First-principles data

compound & symmetry & case & method & remark & result \\
\hline
Y2ZnGa2 & P4/mbm, No. 127 & - & r2SCAN & - & unscreened Drude plasma energy 3.65 eV; lowest unscreened intraband plasma energy over electric-field directions 3.45 eV; position of the lowest plasmon resonance 13.66 eV; plasmonic quality factor −ε_1/ε_2 at 633 nm 0.16; solar absorptance α_s (opaque) 43 %; visible light transmittance of a 10 nm film 30 % \\
MgTaRhIr & I-4m2, No. 119 & - & r2SCAN & - & Drude plasma energy ħΩ_p 4.64 eV; Fermi velocity v_F (rms) 6.88 ×10⁵ m/s; electrical resistivity times electron MFP 15.9 ×10⁻¹⁶ Ω m²; ω_p,min 1.55 eV; maximum plasma frequency 7.72 eV; best-axis ρλ 5.87 ×10⁻¹⁶ Ω m² \\
rock-salt GeSe & Fm-3m & electrons & r²SCAN with spin–orbit coupling & The undoped crystal's own electrons and holes change the coefficient by 10 μV/K or more up to 10¹⁹ per cm³ at 300 K, up to 10¹⁹ at 600 K and up to 10²⁰ at 900 K, and the second set's often at heavier doping and lower temperature too. Those values, of which some even have their sign reversed, hang on the gap, and on giving electrons and holes the same relaxation time. r2SCAN usually makes a gap too narrow. HSE06 gives these bands a gap of 0.14 eV & thermopower at 900 K for a doping level of 1e+18 cm⁻³ 23 μV K⁻¹; thermopower at 900 K for a doping level of 1e+19 cm⁻³ -30 μV K⁻¹; thermopower at 900 K for a doping level of 1e+20 cm⁻³ -239 μV K⁻¹; thermopower at 900 K for a doping level of 1e+21 cm⁻³ -168 μV K⁻¹ \\
Be4TeO7 & F-43m, No. 216 & holes & HSE06 with spin–orbit coupling & - & maximum power factor per unit relaxation time (PF/τ) at 300 K 28 ×10¹⁰ W/(m K² s); maximum power factor per unit relaxation time (PF/τ) at 600 K 46 ×10¹⁰ W/(m K² s); maximum power factor per unit relaxation time (PF/τ) at 900 K 50 ×10¹⁰ W/(m K² s) \\
ZnMnTe2 & P-4m2, No. 115 & - & r²SCAN+rVV10 shifted to the HSE06 gap & - & calculated E_onset − E_g 0.05 eV; photon energy at which the direct absorption coefficient reaches 10 μm⁻¹ 3.16 eV; 589 nm absorption coefficient due to k-conserving transitions 0.00 per μm; photovoltaic efficiency limit of a 0.5 μm film from direct optical transitions 9.1 % \\
KSbI4 & C2/m, No. 12 & - & r²SCAN+rVV10 & - & in-plane electron effective mass 0.48 m₀; electron effective mass m_n* (density of states) 3.2 m₀; effective density of states for electrons at T = 300 K 1.4e+20 cm⁻³; energy separation to the next conduction band 0.37 eV; effective mass of a hole (m*_h) 0.78 m₀; m_h* (∥ layers) 0.86 m₀ \\
Zr6AuZn5 & Immm, No. 71 & - & r2SCAN & - & CIELAB lightness L* 78; CIELAB a* -1; CIELAB b* 3; CIELAB chroma 4 \\
La6Sb3PSe2 & C2/m & - & r2SCAN & - & incompressibility 63 GPa \\
Co3MnTe4 & P-43m & - & r2SCAN & - & average volume of cobalt atoms by Bader partitioning 15.7 Å³; average volume of manganese atoms by Bader partitioning 13.7 Å³; average volume of tellurium atoms by Bader partitioning 37.2 Å³ \\
Cd3SeS2 & Fdd2 & - & r²SCAN+rVV10 & - & ρ 5.09 g/cm³; signed distance to the hull of all other phases (positive above) 5 meV/atom; atomisation energy per atom 2.90 eV atom⁻¹ \\
Mg2InWO6 & P1, No. 1 & - & r²SCAN+U and HSE06 & - & static k value 15.0 \\
amorphous HfSiO4 & - & La on Hf's site, mean over sites & HSE06 & this method missed its lab check; a learned potential made the glass & vertical (Franck–Condon) 0 → -1 transition level above the VBM 3.53 eV; vertical charge transition level below the CBM, charge 0 to -1 2.44 eV \\